Computed values

Formula, Symmetry, Theory, Remark, Result
RuPt7, Fm-3m, revTPSS, -, unit-cell volume 473.9 Å³; number of formula units Z 4
Cs2FeO3, C2/c, r²SCAN+U, -, cell volume V 465.6 Å³; number of formula units Z 4
ScGe2SbSe5, P3m1, rev-vdW-DF2, -, cell volume V 217.2 Å³; number of formula units Z 1
MgCdZn4Se2Te4, C222, HSE12, -, volume of the conventional unit cell 684.5 Å³; number of atoms in the cell 24
NdScSi, I4/mmm, MACE-MPA-0 (machine-learned potential), -, cell volume 291.4 Å³; number of formula units Z 4
Ag2InSn, P4/mmm, SevenNet-0 (machine-learned potential), doubtful: it relaxed to a cell whose proportions differ from the given one's by over 8%, volume of the unit cell 87.11 Å³; number of atoms in the cell 4
AgCuSn, I4/mmm, MS-PBEl, -, conventional cell volume 217.3 Å³; number of formula units Z 4; volume per atom 18.11 Å³
SrHfBi2Sb4, P4/mmm, PET-OMat-S (machine-learned potential), -, cell volume 227.8 Å³; number of atoms in the cell 8